crystal  method  remark  calculated band gap (tail states excluded) [eV]
melt-quenched amorphous Ge36Se56Si8  DFT-HSE06  a learned potential made the glass  1.968